Computed values

r2SCAN+U gives CoMg2NpO6 (R3, #146) a spontaneous magnetization of 0.41 T.
r2SCAN+rVV10 gives NpBr2F (R3m) a spontaneous magnetization of 0.45 T.
DFT (r2SCAN) gives Ga2SnZr5 (I4/mcm, #140) a spontaneous magnetization of 0.26 T and a spin polarization of the density of states at the Fermi level of -16 %.
DFT (r2SCAN) predicts that lutetium nickelate (P21/c, #14) has a spontaneous magnetization of 0.23 T.